r²SCAN + SOC gives W3MoSe4S4 (P-6m2) (remark: The undoped crystal's own electrons and holes change the coefficient by 10 μV/K or more up to 10¹⁹ per cm³ at 900 K, and the second set's often at heavier doping and lower temperature too. Those values hang on the gap, and on giving electrons and holes the same relaxation time. r2SCAN usually makes a gap too narrow. HSE06 gives these bands a gap of 0.95 eV) an intrinsic carrier concentration at 600 K of 5.8e+16 cm^-3 and an intrinsic carrier concentration at 900 K of 1.1e+18 cm^-3. HSE06 + SOC predicts that Zr3Pd4As4 (Pm) has an intrinsic carrier concentration at 300 K of 2.8e+20 cm^-3, an intrinsic carrier concentration at 600 K of 3.1e+20 cm^-3 and an intrinsic carrier concentration at 900 K of 3.8e+20 cm^-3. HSE06 + SOC gives In3AlN4 (Cm) an intrinsic carrier concentration at 900 K of 5.8e+15 cm^-3. r²SCAN + SOC gives lithium monophosphide (P21/c) (remark: The undoped crystal's own electrons and holes change the coefficient by 10 μV/K or more up to 10¹⁸ per cm³ at 900 K, and the second set's often at heavier doping and lower temperature too. Those values hang on the gap, and on giving electrons and holes the same relaxation time. r2SCAN usually makes a gap too narrow. HSE06 gives these bands a gap of 1.49 eV) an intrinsic carrier concentration at 600 K of 1.9e+15 cm^-3 and an intrinsic carrier concentration at 900 K of 1.5e+17 cm^-3. HSE06 + SOC predicts that LaPdScSe3 (P21/m) has an intrinsic carrier concentration at 300 K of 2e+17 cm^-3, an intrinsic carrier concentration at 600 K of 4.7e+18 cm^-3 and an intrinsic carrier concentration at 900 K of 1.8e+19 cm^-3. HSE06 + SOC gives arsenopyrite-type RuSbTe (P21/c) an intrinsic carrier concentration at 600 K of 8.1e+15 cm^-3 and an intrinsic carrier concentration at 900 K of 5.1e+17 cm^-3. HSE06 + SOC gives ZnIn2SnP4 (I-42m) an intrinsic carrier concentration at 900 K of 2.6e+15 cm^-3. HSE06 + SOC gives Sc2Te3 (P21/m) an intrinsic carrier concentration at 300 K of 3.1e+14 cm^-3, an intrinsic carrier concentration at 600 K of 2.6e+17 cm^-3 and an intrinsic carrier concentration at 900 K of 3.3e+18 cm^-3. r²SCAN + SOC predicts that LaAs2P3 (P21/m) (remark: The undoped crystal's own electrons and holes change the coefficient by 10 μV/K or more up to 10²⁰ per cm³ at 300 K, up to 10²⁰ at 600 K and up to 10²⁰ at 900 K, and the second set's often at heavier doping and lower temperature too. Those values, of which some even have their sign reversed, hang on the overlap, and on giving electrons and holes the same relaxation time. r2SCAN can close a real gap. HSE06 gives these bands a gap of 0.09 eV) has an intrinsic carrier concentration at 300 K of 4.4e+19 cm^-3, an intrinsic carrier concentration at 600 K of 8.9e+19 cm^-3 and an intrinsic carrier concentration at 900 K of 1.5e+20 cm^-3. r²SCAN + SOC gives AuInS (P21/c) (remark: The undoped crystal's own electrons and holes change the coefficient by 10 μV/K or more up to 10¹⁸ per cm³ at 900 K, and the second set's often at heavier doping and lower temperature too. Those values hang on the gap, and on giving electrons and holes the same relaxation time. r2SCAN usually makes a gap too narrow. HSE06 gives these bands a gap of 1.37 eV) an intrinsic carrier concentration at 600 K of 1.8e+15 cm^-3 and an intrinsic carrier concentration at 900 K of 1.6e+17 cm^-3. r²SCAN + SOC predicts that YCuSnSeS2 (Cmcm) (remark: The undoped crystal's own electrons and holes change the coefficient by 10 μV/K or more up to 10¹⁸ per cm³ at 900 K, and the second set's often at heavier doping and lower temperature too. Those values hang on the gap, and on giving electrons and holes the same relaxation time. r2SCAN usually makes a gap too narrow) has an intrinsic carrier concentration at 600 K of 2.1e+15 cm^-3 and an intrinsic carrier concentration at 900 K of 1.9e+17 cm^-3. HSE06 + SOC predicts that MgAl2Si2 (P-3m1) has an intrinsic carrier concentration at 300 K of 2.8e+20 cm^-3, an intrinsic carrier concentration at 600 K of 3.2e+20 cm^-3 and an intrinsic carrier concentration at 900 K of 3.8e+20 cm^-3. r²SCAN + SOC gives BaAlSiH (P3m1) (remark: The undoped crystal's own electrons and holes change the coefficient by 10 μV/K or more up to 10¹⁹ per cm³ at 900 K, and the second set's often at heavier doping and lower temperature too. Those values hang on the gap, and on giving electrons and holes the same relaxation time. r2SCAN usually makes a gap too narrow. HSE06 gives these bands a gap of 1.18 eV) an intrinsic carrier concentration at 600 K of 1.3e+16 cm^-3 and an intrinsic carrier concentration at 900 K of 5.6e+17 cm^-3. r²SCAN + SOC gives Ba2LaZn2TaO8 (P4/mmm) (remark: The undoped crystal's own electrons and holes change the coefficient by 10 μV/K or more up to 10¹⁸ per cm³ at 300 K, up to 10¹⁹ at 600 K and up to 10²⁰ at 900 K, and the second set's often at heavier doping and lower temperature too. Those values, of which some even have their sign reversed, hang on the gap, and on giving electrons and holes the same relaxation time. r2SCAN usually makes a gap too narrow. HSE06 gives these bands a gap of 1.27 eV) an intrinsic carrier concentration at 300 K of 2.7e+17 cm^-3, an intrinsic carrier concentration at 600 K of 6.9e+18 cm^-3 and an intrinsic carrier concentration at 900 K of 2.4e+19 cm^-3. HSE06 + SOC gives Ba3AsN (P63/mmc) an intrinsic carrier concentration at 900 K of 8e+15 cm^-3. r²SCAN + SOC predicts that BaSr2Te3 (P-3m1) has an intrinsic carrier concentration at 900 K of 1.5e+15 cm^-3.